Simulation summary

barium telluride (P6_3/mmc, no. 194), interstitial H atom, under the most favorable growth conditions for the defect; r²SCAN+rVV10 with HSE06 band edges; formation energy (E_F = E_g/2) 1.37 eV
Al3Ga4NP6 (R3m, no. 160); MACE-MPA-0 (machine-learned potential); polycrystalline shear modulus in the Voigt-Reuss-Hill approximation 39.82 GPa; modulus of elasticity (Hill average) 104.1 GPa; c11 143.5 GPa; c12 65.80 GPa; c13 55.13 GPa; c33 170.6 GPa
amorphous Sn68In16Zn16 oxide; r²SCAN+rVV10 (remark: a learned potential made the glass); Cahill–Pohl κ_min at 300 K 0.94 W/mK; Cahill-Pohl minimum thermal conductivity at high temperature 1.1 W/mK; P-wave velocity V_P 5.18 km s⁻¹; transverse sound velocity 2.61 km s⁻¹
Ru2YGe2 (I4/mmm, no. 139); r2SCAN; bulk modulus B_0 147 GPa
RbGeCl5 (Imm2); r²SCAN+rVV10; energy above the convex hull 120 meV per atom; cohesive energy of the solid 3.03 eV atom⁻¹; crystallographic density D_x 2.39 g cm⁻³
Sc3Hf2Sb3 (P63/mcm); r2SCAN; 5p-projected electron count per Sb site in the occupied bands 3.7; Sb 5p-band center vs. E_F (occupied states) -3.69 eV
CaFeTiP3O12 (R3c, no. 161); r²SCAN+U; bulk modulus B_0 135 GPa
BaGa(BO3)F2 (P63/m), at 600 K; r2SCAN; percentage ratio of third-order to harmonic forces under classical thermal sampling 22; percent of heat-carrying phonon scattering due to four-phonon processes 18; coherences' conductivity κ_C as a percentage of total lattice thermal conductivity 28